Simulation summary

Formula & Symmetry & Functional & Result \\
\hline
K2Na2NpO4 & C2/m & r2SCAN+U & potassium 3p occupation number per atom 5.9; occupied K 3p band centre relative to the VBM -14.15 eV; neptunium 6d occupation number per atom 1.5; occupied Np 6d band centre relative to the VBM -3.44 eV; neptunium 5f occupation number per atom 3.8; occupied Np 5f band centre relative to the VBM -0.96 eV \\
LaAgOS & P4bm & r2SCAN meta-GGA & silver 4d occupation number per atom 9.8; occupied Ag 4d band centre relative to the VBM -3.58 eV; lanthanum 5d occupation number per atom 1.3; occupied La 5d band centre relative to the VBM -2.98 eV; lanthanum 4f occupation number per atom 0.2; occupied La 4f band centre relative to the VBM -2.09 eV \\
La2AgIn7 & No. 99 & r2SCAN meta-GGA & lanthanum 5d occupation number per atom 2.0; DOS-weighted average of E − EF over occupied La 5d states -2.14 eV; lanthanum 4f occupation number per atom 0.2; DOS-weighted average of E − EF over occupied La 4f states -1.18 eV; silver 4d occupation number per atom 9.7; DOS-weighted average of E − EF over occupied Ag 4d states -5.56 eV \\
Tl3PaF8 & No. 221 & r2SCAN meta-GGA & protactinium 5f occupation number per atom 1.3; occupied Pa 5f band centre relative to the VBM -2.71 eV; fluorine 2p occupation number per atom 5.5; occupied F 2p band centre relative to the VBM -2.67 eV \\
BaNi2P3 & No. 63 & r2SCAN meta-GGA & barium 5p occupation number per atom 6.0; DOS-weighted average of E − EF over occupied Ba 5p states -13.37 eV; nickel 3d occupation number per atom 8.8; DOS-weighted average of E − EF over occupied Ni 3d states -2.55 eV; phosphorus 3p occupation number per atom 3.9; DOS-weighted average of E − EF over occupied P 3p states -3.75 eV \\
RhPtGa & No. 62 & r2SCAN meta-GGA & rhodium 4d occupation number per atom 8.3; DOS-weighted average of E − EF over occupied Rh 4d states -2.38 eV; platinum 5d occupation number per atom 8.9; DOS-weighted average of E − EF over occupied Pt 5d states -3.63 eV; gallium 4s occupation number per atom 1.1; DOS-weighted average of E − EF over occupied Ga 4s states -7.57 eV \\
alforsite (Ba5(PO4)3Cl) & - & r2SCAN meta-GGA & chlorine 3p occupation number per atom 5.8; occupied Cl 3p band centre relative to the VBM -1.77 eV \\
Sr8MgAu2 & No. 12 & r2SCAN meta-GGA & gold 5d occupation number per atom 9.9; DOS-weighted average of E − EF over occupied Au 5d states -4.68 eV \\
C20H26Cl4F2N8P4 & No. 2 & r2SCAN+rVV10 & carbon 2p occupation number per atom 2.8; occupied C 2p band centre relative to the VBM -5.07 eV; hydrogen 1s occupation number per atom 0.7; occupied H 1s band centre relative to the VBM -5.43 eV; phosphorus 3p occupation number per atom 1.5; occupied P 3p band centre relative to the VBM -6.81 eV \\
MgMnPd2 & No. 139 & r2SCAN meta-GGA & manganese 3d occupation number per atom 5.4; DOS-weighted average of E − EF over occupied Mn 3d states -3.64 eV; palladium 4d occupation number per atom 9.5; DOS-weighted average of E − EF over occupied Pd 4d states -3.58 eV \\
Y6GaSe4 & No. 63 & r2SCAN+rVV10 & yttrium 4d occupation number per atom 2.1; DOS-weighted average of E − EF over occupied Y 4d states -2.84 eV; gallium 4s occupation number per atom 1.2; DOS-weighted average of E − EF over occupied Ga 4s states -6.20 eV; gallium 4p occupation number per atom 2.6; DOS-weighted average of E − EF over occupied Ga 4p states -1.63 eV \\
CaLaPdZn & No. 38 & r2SCAN meta-GGA & zinc 3d occupation number per atom 10; DOS-weighted average of E − EF over occupied Zn 3d states -7.43 eV \\
MnFeOTe & No. 11 & r2SCAN meta-GGA & manganese 3d occupation number per atom 5.2; DOS-weighted average of E − EF over occupied Mn 3d states -3.68 eV; iron 3d occupation number per atom 6.5; DOS-weighted average of E − EF over occupied Fe 3d states -3.36 eV; oxygen 2p occupation number per atom 5.2; DOS-weighted average of E − EF over occupied O 2p states -5.65 eV \\
V12NiAl3 & No. 47 & r2SCAN meta-GGA & vanadium 3d occupation number per atom 4.0; DOS-weighted average of E − EF over occupied V 3d states -1.52 eV; nickel 3d occupation number per atom 8.7; DOS-weighted average of E − EF over occupied Ni 3d states -2.76 eV; aluminum 3p occupation number per atom 2.6; DOS-weighted average of E − EF over occupied Al 3p states -2.69 eV \\
Y2Rh3Ga & No. 166 & r2SCAN meta-GGA & yttrium 4d occupation number per atom 2.0; DOS-weighted average of E − EF over occupied Y 4d states -2.54 eV; rhodium 4d occupation number per atom 8.4; DOS-weighted average of E − EF over occupied Rh 4d states -2.47 eV; gallium 4s occupation number per atom 1.1; DOS-weighted average of E − EF over occupied Ga 4s states -7.41 eV \\
Mn2FeZnC & No. 123 & r2SCAN meta-GGA & manganese 3d occupation number per atom 5.6; DOS-weighted average of E − EF over occupied Mn 3d states -2.71 eV; iron 3d occupation number per atom 6.7; DOS-weighted average of E − EF over occupied Fe 3d states -2.49 eV; zinc 3d occupation number per atom 10; DOS-weighted average of E − EF over occupied Zn 3d states -7.24 eV \\
Sr2FeAmO6 & No. 225 & r2SCAN+U & oxygen 2p occupation number per atom 5.0; occupied O 2p band centre relative to the VBM -2.85 eV \\
TiAt2 & P-3m1 & r2SCAN+rVV10 & titanium 3d occupation number per atom 2.8; occupied Ti 3d band centre relative to the VBM -1.15 eV; astatine 6p occupation number per atom 5.3; occupied At 6p band centre relative to the VBM -3.51 eV \\
Pb6BiSb2I3 & C2/m & r2SCAN+rVV10 & lead 6s occupation number per atom 1.9; DOS-weighted average of E − EF over occupied Pb 6s states -8.63 eV; lead 6p occupation number per atom 1.8; bismuth 6s occupation number per atom 1.7; DOS-weighted average of E − EF over occupied Bi 6s states -11.11 eV; bismuth 6p occupation number per atom 3.5 \\
Y2BiRuO8 & Cmmm & r2SCAN meta-GGA & yttrium 4d occupation number per atom 1.1; occupied Y 4d band centre relative to the VBM -3.28 eV; bismuth 6s occupation number per atom 1.2; occupied Bi 6s band centre relative to the VBM -9.22 eV; bismuth 6p occupation number per atom 1.1; occupied Bi 6p band centre relative to the VBM -4.53 eV \\
YNi2Ir3 & No. 191 & r2SCAN meta-GGA & yttrium 4d occupation number per atom 2.1; DOS-weighted average of E − EF over occupied Y 4d states -2.89 eV; nickel 3d occupation number per atom 8.8; DOS-weighted average of E − EF over occupied Ni 3d states -1.96 eV; iridium 5d occupation number per atom 8.0; DOS-weighted average of E − EF over occupied Ir 5d states -3.32 eV \\
C9H13NO6 & No. 4 & r2SCAN+rVV10 & nitrogen 2p occupation number per atom 3.5; occupied N 2p band centre relative to the VBM -4.49 eV \\
VW5Mo6 & Immm & r2SCAN meta-GGA & vanadium 3d occupation number per atom 3.8; DOS-weighted average of E − EF over occupied V 3d states -1.98 eV; tungsten 5d occupation number per atom 4.8; DOS-weighted average of E − EF over occupied W 5d states -3.04 eV; molybdenum 4d occupation number per atom 5.3; DOS-weighted average of E − EF over occupied Mo 4d states -2.92 eV \\
Cu3Ag & No. 15 & r2SCAN meta-GGA & copper 3d occupation number per atom 9.8; DOS-weighted average of E − EF over occupied Cu 3d states -2.78 eV; silver 4d occupation number per atom 9.8; DOS-weighted average of E − EF over occupied Ag 4d states -5.35 eV \\
LaRh6SiAs3 & P-6m2 & r2SCAN meta-GGA & lanthanum 5d occupation number per atom 2.2; DOS-weighted average of E − EF over occupied La 5d states -3.56 eV; lanthanum 4f occupation number per atom 0.2; DOS-weighted average of E − EF over occupied La 4f states -2.26 eV; rhodium 4d occupation number per atom 8.3; DOS-weighted average of E − EF over occupied Rh 4d states -3.01 eV \\
Cs3TiTe3 & No. 12 & r2SCAN+rVV10 & cesium 5p occupation number per atom 6.0; occupied Cs 5p band centre relative to the VBM -9.65 eV; titanium 3d occupation number per atom 2.8; occupied Ti 3d band centre relative to the VBM -1.74 eV; tellurium 5s occupation number per atom 1.8; occupied Te 5s band centre relative to the VBM -10.91 eV \\
CsMnI2Cl & No. 123 & r2SCAN+U+rVV10 & cesium 5p occupation number per atom 6.0; occupied Cs 5p band centre relative to the VBM -7.07 eV; manganese 3d occupation number per atom 5.2; occupied Mn 3d band centre relative to the VBM -3.58 eV; iodine 5p occupation number per atom 5.6; occupied I 5p band centre relative to the VBM -1.21 eV \\
CsAsTe2 & No. 14 & r2SCAN+rVV10 & tellurium 5s occupation number per atom 1.8; occupied Te 5s band centre relative to the VBM -10.36 eV; tellurium 5p occupation number per atom 4.4; occupied Te 5p band centre relative to the VBM -1.80 eV \\
KAuCl2 & No. 166 & r2SCAN+rVV10 & potassium 3p occupation number per atom 6.0; occupied K 3p band centre relative to the VBM -11.83 eV; gold 5d occupation number per atom 9.6; occupied Au 5d band centre relative to the VBM -1.23 eV; chlorine 3p occupation number per atom 5.6; occupied Cl 3p band centre relative to the VBM -2.19 eV \\
RbAgScCl6 & No. 5 & r2SCAN+rVV10 & rubidium 4p occupation number per atom 6.0; occupied Rb 4p band centre relative to the VBM -9.05 eV; silver 4d occupation number per atom 9.5; occupied Ag 4d band centre relative to the VBM -3.10 eV; scandium 3d occupation number per atom 1.5; chlorine 3p occupation number per atom 5.5 \\
TlCeHgSe3 & No. 63 & r2SCAN+rVV10 & thallium 6s occupation number per atom 1.9; occupied Tl 6s band centre relative to the VBM -5.33 eV; thallium 6p occupation number per atom 0.9; cerium 5d occupation number per atom 1.8; cerium 4f occupation number per atom 1.3; occupied Ce 4f band centre relative to the VBM -0.26 eV \\
C9H6Cu3O9 & No. 11 & r2SCAN+rVV10 & oxygen 2p occupation number per atom 4.9; occupied O 2p band centre relative to the VBM -4.25 eV \\